Computed values

Crystal  Symmetry  Theory  S 3p orbital occupancy per atom  Barycentre of the filled part of the S 3p band referenced to the valence band edge Ev [eV]
C10H7N3S2  P21/m, no. 11  r2SCAN+rVV10  3.8  -3.34